First-principles data

With HSE06 + spin-orbit coupling, we obtain for In2GeSe [I-42d, tetragonal] an electrical conductivity per relaxation time σ/τ of the undoped material at 300 K of 0.00033 ×10¹⁸ per Ω m s, an electrical conductivity per relaxation time σ/τ of the undoped material at 600 K of 0.068 ×10¹⁸ per Ω m s and an electrical conductivity per relaxation time σ/τ of the undoped material at 900 K of 0.47 ×10¹⁸ per Ω m s. With DFT-HSE06, we obtain for Li on Mg's site next to Sc on Mg's site in MgO [Fm-3m] a binding energy for EF at the VBM (positive means attraction) of 0.14 eV, a binding energy for EF at midgap (positive means attraction) of 0.53 eV, a binding energy for EF at the CBM (positive means attraction) of 0.26 eV and a binding energy for neutral defects (positive means attraction) of 6.42 eV. With DFT-HSE06, we obtain for TiSi2P4 [R3m, rhombohedral] a calculated direct band gap of 1.22 eV. With SCAN0, we obtain for MgSn2I6 [C2/m] a calculated smallest valence-to-conduction band gap at the same k-point of 3.689 eV. With DFT-HSE06, we obtain for Li2(SH)(SeH) [Pm, monoclinic] a calculated direct band gap of 4.15 eV and a bandgap calculated with spin–orbit coupling (SOC) of 4.13 eV. With r2SCAN with HSE06 band edges, we obtain for the point defect Vac_V in Ba2VN3 [Cmce, orthorhombic] (defect formation energy minimized over growth conditions) (remark: further charges may be stable) an energy of defect formation with the Fermi level at the gap centre of 2.92 eV. Calculations on ordered Mg0.5Zn0.5Se [P-4m2, tetragonal] (sheared by +2.25% between the [100] and [001] axes) with DD-r2SCANH yield a calculated energy band gap of 3.36 eV. With DFT-r2SCAN, we obtain for MgMnAu2 [P4/mmm, tetragonal] a ratio of absorption cross-section to particle volume for a small sphere suspended in water at wavelengths of 400 to 700 nm of 17 μm²/μm³ and a ratio of absorption cross-section to particle volume for a small sphere suspended in water at wavelengths of 700 to 1350 nm of 4.8 μm²/μm³.